r2SCAN meta-GGA predicts that Mg$_{2}$Si$_{3}$Th$_{3}$ (space group P6$_{3}$/mcm) has a density of 7.07 g/cm^3, a crystal binding energy relative to isolated atoms of 4.81 eV/atom and a density of states at the Fermi level of 0.636 per eV per atom. r2SCAN meta-GGA gives CoGe$_{4}$Mn$_{4}$Rh (space group Pmm2) a density of 7.49 g/cm^3, an energy above the convex hull of competing phases of 46 meV atom⁻¹, a crystal binding energy relative to isolated atoms of 4.11 eV/atom and a density of states at the Fermi level of 0.41 per eV per atom. r2SCAN meta-GGA gives Ag$_{3}$AlLiMg (space group I4/mmm) a density of 6.45 g/cm^3, a crystal binding energy relative to isolated atoms of 2.80 eV/atom and a density of states at the Fermi level of 0.27 per eV per atom. r2SCAN+rVV10 predicts that KYZrS4 (space group P21/m) has a density of 2.99 g/cm^3, an energy above the convex hull of competing phases of 1 meV atom⁻¹ and a crystal binding energy relative to isolated atoms of 5.39 eV/atom. r2SCAN meta-GGA gives FeNi$_{2}$Se$_{2}$ (space group C2) a density of 7.04 g/cm^3, a crystal binding energy relative to isolated atoms of 4.02 eV/atom and a density of states at the Fermi level of 0.457 per eV per atom. r2SCAN+U predicts that CoPO$_{4}$·H$_{2}$O (space group P$\bar{1}$) has a density of 3.48 g/cm^3. r2SCAN+rVV10 gives As$_{2}$SZn$_{2}$ (space group P222$_{1}$) a density of 4.67 g/cm^3, an energy above the convex hull of competing phases of 99 meV atom⁻¹ and a crystal binding energy relative to isolated atoms of 2.92 eV/atom. r2SCAN meta-GGA predicts that Mn$_{3}$NiS$_{6}$ (space group C2/m) has a density of 4.02 g/cm^3, an energy above the convex hull of competing phases of 46 meV atom⁻¹, a crystal binding energy relative to isolated atoms of 3.97 eV/atom and a density of states at the Fermi level of 0.23 per eV per atom. r2SCAN meta-GGA gives GeMg$_{5}$Sb$_{2}$ (space group R$\bar{3}$m) a density of 3.72 g/cm^3, an energy above the convex hull of competing phases of 13 meV atom⁻¹ and a crystal binding energy relative to isolated atoms of 2.63 eV/atom. r2SCAN meta-GGA gives B$_{2}$Ca$_{3}$N$_{4}$ (space group C2/m) a density of 2.68 g/cm^3 and a crystal binding energy relative to isolated atoms of 5.47 eV/atom. Experimentally, B2Ca3N4 (β, cubic, Im-3m) has a density of 2.511 g/cm³ (calculated from X-ray cell). r2SCAN meta-GGA gives vysotskite (PdS) (space group P42/m) a density of 6.61 g/cm^3 and a crystal binding energy relative to isolated atoms of 3.99 eV/atom. Experimentally, it has a density of 6.6 g/cm³ (B34) and a cohesive energy of 724 kJ/mol, or 3.75 eV per atom (heats of formation). r2SCAN meta-GGA predicts that CsAuGa (space group Cmce) has a density of 6.74 g/cm^3, a crystal binding energy relative to isolated atoms of 2.54 eV/atom and a density of states at the Fermi level of 0.272 per eV per atom. DFT (PBEsol) gives C$_{4}$MoReSc$_{2}$ (space group P$\bar{6}$m2) a density of 8.18 g/cm^3 and a density of states at the Fermi level of 0.45 per eV per atom. r2SCAN+U predicts that Cl$_{2}$V (space group C2/c) has a density of 3.08 g/cm^3. When Cl2V (P-3m1) is measured, the density is 3.09 g/cm³ (293 K). rev-vdW-DF2 gives rhombohedral perovskite AlBiO$_{3}$ a density of 8.44 g/cm^3 and an energy above the convex hull of competing phases of 25 meV atom⁻¹. Measurements on AlBiO3 (R3c) find a density of 8.201 g/cm³ (perovskite, from unit-cell volume). r2SCAN meta-GGA gives B$_{4}$SSc$_{2}$Zr (space group P$\bar{6}$m2) a density of 4.49 g/cm^3, an energy above the convex hull of competing phases of 65 meV atom⁻¹, a crystal binding energy relative to isolated atoms of 6.39 eV/atom and a density of states at the Fermi level of 0.27 per eV per atom. HSE06 hybrid DFT predicts that Mn2Ge3O8 (space group R-3m) has a density of 5.43 g/cm^3. r2SCAN meta-GGA predicts that Hg$_{3}$RuSc$_{2}$ (space group P4/mmm) has a density of 10.78 g/cm^3, a crystal binding energy relative to isolated atoms of 3.02 eV/atom and a density of states at the Fermi level of 0.39 per eV per atom. DFT (PBE) predicts that Hf$_{2}$InPt$_{2}$ (space group P4/mbm) has a density of 14.65 g/cm^3, an energy above the convex hull of competing phases of -18 meV atom⁻¹, a crystal binding energy relative to isolated atoms of 6.15 eV/atom and a density of states at the Fermi level of 0.44 per eV per atom. vdW-DF-cx predicts that ThSbTe (space group P4/nmm) has a density of 9.13 g/cm^3, an energy above the convex hull of competing phases of -62 meV atom⁻¹ and a density of states at the Fermi level of 0.48 per eV per atom. r2SCAN meta-GGA gives CuFLaSb (space group P4/nmm) a density of 7.24 g/cm^3, an energy above the convex hull of competing phases of 53 meV atom⁻¹, a crystal binding energy relative to isolated atoms of 4.80 eV/atom and a density of states at the Fermi level of 0.05 per eV per atom. r2SCAN meta-GGA gives InPtZn$_{2}$ (space group Cmcm) a density of 10.36 g/cm^3, an energy above the convex hull of competing phases of 91 meV atom⁻¹, a crystal binding energy relative to isolated atoms of 3.12 eV/atom and a density of states at the Fermi level of 0.26 per eV per atom. r2SCAN meta-GGA predicts that ordered Zr$_{0.5}$Ti$_{0.5}$Cu (space group P3m1) has a density of 7.07 g/cm^3, an energy above the convex hull of competing phases of 57 meV atom⁻¹, a crystal binding energy relative to isolated atoms of 4.64 eV/atom and a density of states at the Fermi level of 0.79 per eV per atom. DFT (PBE) gives CaRhTe (space group P63/mmc) a density of 6.17 g/cm^3, a crystal binding energy relative to isolated atoms of 4.17 eV/atom and a density of states at the Fermi level of 0.83 per eV per atom. r2SCAN+rVV10 gives HgIBr (space group I212121) a density of 6.16 g/cm^3, an energy above the convex hull of competing phases of 28 meV atom⁻¹ and a crystal binding energy relative to isolated atoms of 1.64 eV/atom. DFT (PBE) gives Fe$_{2}$O$_{2}$(OH)Cl·H$_{2}$O (space group P2$_{1}$) a density of 2.48 g/cm^3, an energy above the convex hull of competing phases of 36 meV atom⁻¹ and a crystal binding energy relative to isolated atoms of 4.13 eV/atom. r2SCAN meta-GGA gives B$_{6}$ScV$_{2}$ (space group R$\bar{3}$m) a density of 4.65 g/cm^3, a crystal binding energy relative to isolated atoms of 6.43 eV/atom and a density of states at the Fermi level of 0.30 per eV per atom. r2SCAN meta-GGA gives KLiNiO$_{2}$ (space group P4/nmm) a density of 2.80 g/cm^3, an energy above the convex hull of competing phases of 96 meV atom⁻¹ and a crystal binding energy relative to isolated atoms of 3.97 eV/atom. rev-vdW-DF2 gives ordered Cs$_{0.5}$Li$_{0.5}$TlCl$_{3}$ (space group F$\bar{4}$3m) a density of 4.65 g/cm^3 and an energy above the convex hull of competing phases of 14 meV atom⁻¹. r2SCAN+rVV10 gives H$_{2}$Se$_{4}$TaV (space group P$\bar{6}$m2) a density of 7.10 g/cm^3, an energy above the convex hull of competing phases of 31 meV atom⁻¹ and a crystal binding energy relative to isolated atoms of 4.31 eV/atom. r2SCAN meta-GGA gives Mn3O(CN2)2 (space group R-3m) a density of 3.91 g/cm^3, an energy above the convex hull of competing phases of 26 meV atom⁻¹ and a crystal binding energy relative to isolated atoms of 5.31 eV/atom. r2SCAN meta-GGA predicts that Fe2Pd5In (space group P4/mmm) has a density of 10.56 g/cm^3, an energy above the convex hull of competing phases of 2 meV atom⁻¹, a crystal binding energy relative to isolated atoms of 4.34 eV/atom and a density of states at the Fermi level of 0.60 per eV per atom.